Calculated properties

[vdW-DF2] CaGeF6 (space group No. 225): bulk modulus = 60 GPa
[r²SCAN+rVV10] C8H8CuN6O4 (space group No. 14): bulk modulus = 18 GPa
[PET-OMat-S (machine-learned potential)] Ga2PtCe (space group No. 63): bulk modulus = 95 GPa
[r2SCAN meta-GGA] Mn4Pd5Ag (space group Pmmm): bulk modulus = 141 GPa
[r²SCAN+rVV10] Cd2Sr2SbAsF2 (space group No. 99): bulk modulus = 53 GPa
[r2SCAN meta-GGA] InRuNiSc (space group No. 47): bulk modulus = 151 GPa
[r2SCAN meta-GGA] MoMgCa2O6 (space group No. 14): bulk modulus = 149 GPa
[r2SCAN meta-GGA] Tb4Na5Si4O16F (space group No. 82): bulk modulus = 117 GPa